Formula & Symmetry & Functional & Share of the positive part of the expansion at 300 K that modes with a negative Grüneisen parameter cancel, by r2SCAN+U [%] & Mean linear thermal expansion at 300 K in the full quasi-harmonic approximation by r2SCAN+U [10⁻⁶/K] & Highest thermal expansion in any direction at 300 K by r2SCAN+U [10⁻⁶/K] & Lowest thermal expansion in any direction at 300 K by r2SCAN+U [10⁻⁶/K] & Thermal expansion along the least expanding axis at 300 K by r2SCAN+U [10⁻⁶/K] \\
\hline
CuFeO3 & R-3 & r2SCAN+U & 0.00 & 7.5 & 8.3 & 6.7 & 6.7 \\